According to r2SCAN+rVV10, Dy₄MgO₄Cl₆ (R3̄m, No. 166) has a ρ of 5.32 g/cm3 and an energy relative to competing phases of 13 meV atom⁻¹.

At the r2SCAN+U level, Li2AlCrO4 (Pc) shows a ρ of 3.83 g/cm3 and an energy relative to competing phases of 42 meV atom⁻¹.

At the r²SCAN level, Cs₁₂Ag₆F₁₉ (P1̄, No. 2) shows a ρ of 5.03 g/cm3, an energy relative to competing phases of 25 meV atom⁻¹ and a cohesive energy E_c of 3.43 eV per atom.

At the r2SCAN+U level, Mn₄SbI₅ (P1̄, No. 2) shows a ρ of 4.18 g/cm3 and an energy relative to competing phases of 5 meV atom⁻¹.

According to r²SCAN, Zr₂PdIn₈ (P4/mmm, No. 123) (spin polarization neglected) has a ρ of 8.20 g/cm3, a cohesive energy E_c of 3.47 eV per atom and a total density of states (TDOS) at E_F of 0.375 per eV per atom.

At the r2SCAN+rVV10 level, IrVO₄ (P4̄2₁m, No. 113) shows a ρ of 8.41 g/cm3, an energy relative to competing phases of 16 meV atom⁻¹, a cohesive energy E_c of 5.81 eV per atom and a total density of states (TDOS) at E_F of 0.13 per eV per atom.

According to r2SCAN+rVV10, LaGaI (P3̄m1, No. 164) has a ρ of 5.76 g/cm3, an energy relative to competing phases of -49 meV atom⁻¹, a cohesive energy E_c of 4.21 eV per atom and a total density of states (TDOS) at E_F of 0.14 per eV per atom.

According to r2SCAN+rVV10, Tl₂ReI₆ (Fm3̄m, No. 225) has a ρ of 6.70 g/cm3 and a cohesive energy E_c of 2.73 eV per atom.

At the r²SCAN level, La₇Ir₃ (P6₃mc, No. 186) shows a ρ of 8.70 g/cm3, an energy relative to competing phases of -8 meV atom⁻¹, a cohesive energy E_c of 5.52 eV per atom and a total density of states (TDOS) at E_F of 1.05 per eV per atom.

According to r²SCAN, CuTiF₆ (P1̄, No. 2) has a ρ of 3.70 g/cm3, an energy relative to competing phases of -24 meV atom⁻¹ and a cohesive energy E_c of 4.71 eV per atom.

In experiments on CuMnO2 (C2/m), the density is 5.3 g/cm³ (crednerite). At the r2SCAN+U+rVV10 level, CuMnO2 (C2/m) shows a ρ of 5.47 g/cm3 and an energy relative to competing phases of -12 meV atom⁻¹.

At the r²SCAN level, CaCuBi (P6₃/mmc, No. 194) shows a ρ of 6.97 g/cm3, an energy relative to competing phases of 51 meV atom⁻¹, a cohesive energy E_c of 3.33 eV per atom and a total density of states (TDOS) at E_F of 0.03 per eV per atom.

According to r²SCAN, EuBO3 (P212121) has a ρ of 6.51 g/cm3, an energy relative to competing phases of 75 meV atom⁻¹ and a cohesive energy E_c of 6.33 eV per atom.

At the r²SCAN level, Li5InB4 (P2/m) shows a ρ of 2.46 g/cm3, an energy relative to competing phases of 49 meV atom⁻¹, a cohesive energy E_c of 3.73 eV per atom and a total density of states (TDOS) at E_F of 0.20 per eV per atom.

According to r2SCAN+rVV10, Cs₃MgI₅ (I4/mcm, No. 140) has a ρ of 4.19 g/cm3, an energy relative to competing phases of 2 meV atom⁻¹ and a cohesive energy E_c of 2.89 eV per atom.

According to r²SCAN, V4Mn3Cu (Im-3m) has a ρ of 6.73 g/cm3, an energy relative to competing phases of 84 meV atom⁻¹, a cohesive energy E_c of 4.12 eV per atom and a total density of states (TDOS) at E_F of 0.62 per eV per atom.

When K3Sb (P63/mmc) is measured, the density is 2.35 g/cm³ (hexagonal, calculated from crystal structure) and a = 6.037, c = 10.717 Å (Na3As type). According to r²SCAN, hexagonal K₃Sb has a ρ of 2.307 g/cm3, an average nearest-neighbor distance ⟨d_NN⟩ of 3.545 Å, a unit-cell parameter a of 6.074 Å, a c lattice constant of 10.77 Å and an average distance from the K site to its first coordination shell of 3.854 Å.

According to GGA-PBE, V2AlB6 (C2/m) has a ρ of 4.45 g/cm3, an energy relative to competing phases of 34 meV atom⁻¹, a cohesive energy E_c of 6.22 eV per atom and a total density of states (TDOS) at E_F of 0.36 per eV per atom.

At the r²SCAN level, KCr5S8 (C2/m) shows a ρ of 3.55 g/cm3, an energy relative to competing phases of -8 meV atom⁻¹ and a cohesive energy E_c of 4.14 eV per atom.

According to r²SCAN, SrScN₂ (R3̄m, No. 166) has a ρ of 4.59 g/cm3, an energy relative to competing phases of 345 meV atom⁻¹, a cohesive energy E_c of 4.93 eV per atom and a total density of states (TDOS) at E_F of 0.51 per eV per atom.

At the r2SCAN+rVV10 level, Li₂CuVO₄ (I4̄2m, No. 121) shows a ρ of 3.77 g/cm3, an energy relative to competing phases of 22 meV atom⁻¹ and a cohesive energy E_c of 5.13 eV per atom.

At the r²SCAN level, Na₂Fe(SO₄)₂·2H₂O (P1̄, No. 2) shows a ρ of 2.83 g/cm3, an energy relative to competing phases of 5 meV atom⁻¹ and a cohesive energy E_c of 4.19 eV per atom.

According to r2SCAN+rVV10, TaON (Pca21) has a ρ of 11.31 g/cm3, an energy relative to competing phases of 56 meV atom⁻¹ and a cohesive energy E_c of 7.52 eV per atom.

According to r²SCAN, Cs₂CoVCl₆ (P3̄m1, No. 164) has a ρ of 3.60 g/cm3, an energy relative to competing phases of -27 meV atom⁻¹ and a cohesive energy E_c of 3.69 eV per atom.